DFT results

HSE06 + SOC predicts that orthorhombic Sr4SbNTe (space group Cmcm) has an intrinsic S at T = 600 K (DOS scattering model) of -597 μV K⁻¹ and an intrinsic S at T = 900 K (DOS scattering model) of -469 μV K⁻¹.
r2SCAN gives W_Al in glassy Al0.2857Mg0.1429O0.5714 (site-averaged) (remark: the same calculation in HSE06 failed its lab check; a learned potential made the glass) a (+2/+3) defect level above the top of the valence band of 1.16 eV, a (+1/+2) defect level above the top of the valence band of 2.16 eV, a (0/+1) defect level above the top of the valence band of 3.00 eV and an acceptor ionization energy (-1/0) of 3.85 eV.
TM predicts that trigonal ZrTiSe2Te2 (space group P3m1) (1.5 GPa) has an average DOS within approximately ±0.2 eV of the Fermi level of 0.320 states/eV per atom.
r²SCAN with HSE06 band edges gives Al_Si in burpalite (Na2CaZrSi2O7F2) (lattice site 4e (0.35, 0.62, 0.83), growth environment where the defect forms most readily) (remark: further charges may be stable) a defect formation energy ΔHD,q (q = 0, EF = EV) of 1.73 eV and a defect formation energy ΔHD,q (q = -1, EF = EV) of 3.54 eV.